Simulation summary

| Compound | Symmetry | Case | Theory | Remark | Result |
|---|---|---|---|---|---|
| (100) GaPtZr4 surface | I422 | slab thickness = 13.3 Å | PBEsol | - | E_vac − E_F 3.40 eV |
| InP2S6 | R3 | - | r2SCAN+rVV10 | - | bulk modulus 23 GPa |
| Be2Zn3CdSe2Te4 | C2 | - | HSE06 | - | computed direct gap E_g,dir 2.151 eV |
| trigonal germanium dioxide (10-10)/α-Al(111) interface | - | - | r2SCAN+rVV10 | this method missed its lab check | film's out-of-plane static permittivity 6.47 |